{"formula": "As3Ga2In3P2", "sg": "R3m", "xc": "SevenNet-0 (machine-learned potential)", "cell volume V (hexagonal axes) [Å³]": 779.3, "number of atoms in the cell": 30}
{"formula": "Al3Hf3IrSi2", "sg": "P-62m", "xc": "rVV10", "volume of the conventional unit cell [Å³]": 151.8, "number of formula units Z": 1}
{"formula": "D019 MoRh3", "sg": "P63/mmc", "xc": "PBEsol", "volume of the conventional unit cell (Z = 2) [Å³]": 110.3, "volume per atom [Å³]": 13.79}
{"formula": "NbVB2", "sg": "Amm2", "xc": "r²SCAN", "cell volume V [Å³]": 82.15, "number of atoms in the cell": 8, "volume per atom [Å³]": 10.27}
{"formula": "BaCaSe8Si4Sr8", "sg": "Pmn21", "xc": "r²SCAN", "unit cell volume [Å³]": 1323, "number of formula units Z": 2}
{"formula": "HgPt2Te3", "sg": "P-3m1", "xc": "PBEsol", "conventional cell volume (Z = 2) [Å³]": 290.5}
{"formula": "Hf3TeS5", "sg": "P31m", "xc": "r2SCAN+D3(BJ)", "remark": "doubtful", "cell volume V (9 atoms) [Å³]": 218.1}
{"formula": "AlGaN2", "sg": "P3m1", "xc": "r2SCAN+rVV10", "volume of the unit cell [Å³]": 43.37, "number of atoms in the cell": 4}
{"formula": "TbLuCl6", "sg": "R-3", "xc": "r2SCAN+rVV10", "unit cell volume (hexagonal axes, Z = 3) [Å³]": 643.7, "volume per atom [Å³]": 26.82}
{"formula": "In3Ti4Zn", "sg": "P4/mmm", "xc": "r²SCAN", "volume of the unit cell (Z = 1) [Å³]": 147.4}
{"formula": "Zr2TiSe3Te3", "sg": "P3m1", "xc": "r2SCAN+rVV10", "cell volume V (9 atoms) [Å³]": 245.2, "volume per atom [Å³]": 27.24}
{"formula": "Ge2NbTa2", "sg": "P4/mbm", "xc": "PBEsol", "cell volume V [Å³]": 163.2, "number of atoms in the cell": 10}
{"formula": "IrZr2", "sg": "I4/mcm", "xc": "r²SCAN", "unit cell volume [Å³]": 244.3, "number of atoms in the cell": 12}
{"formula": "Cd2GaIn3O8", "sg": "R-3m", "xc": "MACE-MPA-0+D3(BJ) (machine-learned potential)", "conventional cell volume (hexagonal axes) [Å³]": 567.9, "number of atoms in the cell": 42}
{"formula": "La4RhPd2", "sg": "Cm", "xc": "r²SCAN", "cell volume V [Å³]": 785.4, "number of atoms in the cell": 28, "volume per atom [Å³]": 28.05}
{"formula": "B4V3W", "sg": "Amm2", "xc": "r²SCAN", "volume of the unit cell [Å³]": 149.3, "number of formula units Z": 2}